crystal	symmetry	case	observed	theory	remark	result
Al2RaSe4	I422, tetragonal	-	-	r²SCAN+rVV10	-	conduction-band density-of-states effective mass 0.30 m0; effective density of states in the conduction band at 300 K 4.1e+18 per cm³; energy separation between the two lowest conduction bands 0.56 eV; effective mass of holes 1.6 m0; valence band DOS mass 2.7 m0; NV (300 K) 1.1e+20 per cm³
ZnMg3O4	P4/mmm, tetragonal	F substitutional on O (F_O), site 2g at 0 0 0.25, in the growth that favours it most	-	r²SCAN with HSE06 band edges	-	E_form at the VBM (q = +1) -1.80 eV; E_form at the VBM (q = 0) 2.69 eV
IrYBa3O6	R-3c, rhombohedral	n-type conduction	-	r²SCAN + spin-orbit coupling	-	S at carrier concentration 1e+18 cm⁻³ and T = 900 K -761 μV K⁻¹; S at carrier concentration 1e+19 cm⁻³ and T = 900 K -563 μV K⁻¹; S at carrier concentration 1e+20 cm⁻³ and T = 900 K -365 μV K⁻¹; S at carrier concentration 1e+21 cm⁻³ and T = 900 K -173 μV K⁻¹
YVFe11	Imm2	-	-	r²SCAN+DMFT at 600 K with a fixed double counting, paramagnetic	-	gap in the paramagnetic DMFT spectral function 0.0 eV; highest DMFT-calculated instantaneous local moment along the quantization axis 2.33 μB; largest dynamically screened local magnetic moment along a single axis in the paramagnetic phase (DMFT) 1.63 μB
Ag6Cu3Al2In	C2/m	-	-	BLYP	doubtful: it includes the strain energy of another functional's geometry	E_mix (ref. Ag2CuAl and Ag2CuIn, both P4/mmm) 8.369 meV atom⁻¹
AlSiCN	P3m1	-	-	r²SCAN	-	calculated bandgap 3.88 eV
Mg2Al2S5	P-3m1	-	-	r²SCAN+rVV10	-	magnetization M 0.00 μB per atom
AlZrNi2	Fm-3m, cubic	-	-	optB88-vdW	-	spin moment of nickel 0.00 μB
GaInZrY	F-43m, cubic	-	-	r²SCAN	-	calculated density 6.723 g/cm3; ⟨dNN⟩ 3.081 Å; lattice constant a 7.116 Å; mean distance d_avg of the 8 nearest atoms from the Zr site 3.081 Å
ScSbS3	P21/m	-	-	r²SCAN + spin-orbit coupling	The undoped crystal's own electrons and holes change the coefficient by 10 μV/K or more up to 10¹⁸ per cm³ at 900 K, and the second set's often at heavier doping and lower temperature too. Those values hang on the gap, and on giving electrons and holes the same relaxation time. r2SCAN usually makes a gap too narrow. HSE06 gives these bands a gap of 1.31 eV	Seebeck coefficient at zero doping and 600 K with 1/τ(E) ∝ DOS(E) 420 μV K⁻¹; Seebeck coefficient at zero doping and 900 K with 1/τ(E) ∝ DOS(E) 287 μV K⁻¹
Au2S	Pn-3m, cubic	-	-	r²SCAN	-	mean Bader atomic volume of gold 27.5 Å3; mean Bader atomic volume of sulfur 18.5 Å3
In2MoS2	P63/mmc	-	-	vdW-DF-cx	-	enthalpy of formation -0.52 eV per atom
SrIrSn2	Cmcm	-	-	r²SCAN	-	elastic constant C44 34.0 GPa; elastic constant C55 68.6 GPa; elastic constant C66 31.8 GPa
CuC4ONH7Cl	C2/m, monoclinic	-	-	r²SCAN+rVV10	-	mean N on-site force constant 663 N/m; mean H on-site force constant 228 N/m; mean Cu on-site force constant 156 N/m; mean C on-site force constant 797 N/m; mean O on-site force constant 589 N/m; mean Cl on-site force constant 65 N/m
Al7NiCu2Ru4	C2/m, monoclinic	-	-	PET-OMat-S (machine-learned potential)	-	lowest zone-centre optic mode frequency (negative when imaginary) 122.4 cm^-1
NiBa3O4	I4/mmm, tetragonal	on the lattice of Ba3PtO4	-	GW (G0W0 from r²SCAN)	-	calculated bandgap 2.65 eV
CrIn3O6	Ia-3, cubic	-	-	r²SCAN+U+rVV10	-	calculated smallest valence-to-conduction band separation at the same k-point 2.10 eV; calculated band gap with SOC 2.09 eV
SnAu2Ca2	P4/mbm, tetragonal	-	-	r²SCAN	-	real part ε1 of the complex permittivity for 633 nm light -6.1; imaginary permittivity ε″ at 633 nm 16
InSbS4	P2/m	-	-	r²SCAN+rVV10	-	mean atomic volume 23.0 Å³ per atom
L12 Pd3Ti	Pm-3m, cubic	-	-	WC	-	lowest zone-centre optic mode frequency (negative when imaginary) 153.6 cm^-1
Ni6NbSi	P-6m2, hexagonal	on the lattice of NbNi6Ga	-	r²SCAN	-	⟨dNN⟩ 2.498 Å; mean distance d_avg of the 12 nearest atoms from the Si site 2.534 Å
AcTiO3Cl	C2/m	-	-	HSE06	-	calculated bandgap 4.91 eV
trigonal Bi2Mg3	-	Te substitutional on Bi (Te_Bi), in the growth that favours it most	-	r²SCAN+rVV10 with HSE06 band edges	-	E_form at the VBM (q = +1) 0.10 eV; E_form at the VBM (q = 0) 0.34 eV
Mo2SrBaO6	I4/mmm, tetragonal	-	-	r²SCAN	-	Néel temperature TN 607 K; mean-field transition temperature TMF 797 K; paramagnetic Curie–Weiss temperature -529 K; magnon band width 332 meV; spin-wave velocity along the fastest direction 120 km/s; magnon velocity (minimum) 56 km/s
ZnNaCs2F6	Fm-3m, cubic	at 16 GPa	-	r²SCAN	-	lattice constant a 8.107 Å; calculated density 5.836 g/cm3; ⟨dNN⟩ 2.124 Å; smallest first-neighbour distance of cesium 2.869 Å; maximum first-shell Cs–neighbour separation r_max 2.869 Å; (V − V0)/V0 -19.08 %
Tc3RbBr10	C2/m, monoclinic	-	-	r²SCAN+rVV10	-	mean Bader atomic volume of rubidium 27.3 Å3; mean Bader atomic volume of technetium 13.9 Å3; mean Bader atomic volume of bromine 33.3 Å3
MnNdAsO	P4/nmm, tetragonal	-	-	r²SCAN	-	μ_net without 4f moments 0.00 μB per formula unit
ZrVNi2Si4	P4mm	-	-	LDA	doubtful: it includes the strain energy of another functional's geometry	enthalpy of formation -0.62 eV per atom
Ba3RhSe5	P21/m	-	-	r²SCAN	-	magnetization M 0.00 μB per atom
RuB2(110) on top of CaZn2P2(0001), lattice match 3	-	-	-	r²SCAN+rVV10	-	minimum interfacial distance 2.08 Å; interface dipole 1.47 eV
SnGaRhNiLa	P4/nmm, tetragonal	119Sn Mössbauer spectroscopy	-	r²SCAN	-	Sn isomer shift relative to CaSnO3 or SnO2 1.68 mm/s; QS(Sn) -0.12 mm/s; electric field gradient Vzz at Sn 1.39 ×10²¹ V/m²; EFG asymmetry parameter η at the Sn site 0.00
YOF	Pnma	-	YOF (rhombohedral, R-3m): density 5.23 g/cm³ (powder, X-ray density, X-ray diffraction)	r²SCAN	-	convex hull distance ΔE_hull 19 meV atom⁻¹; cohesive energy per atom 6.80 eV per atom; calculated density 5.00 g/cm3